r2SCAN+rVV10 run on rhombohedral SnPu₃Rb₃Se₈ (No. 166) finished: formation energy = -1.5 eV atom⁻¹
r2SCAN run on monoclinic NpRb₃F₆ (No. 14) finished: formation energy = -3.4 eV atom⁻¹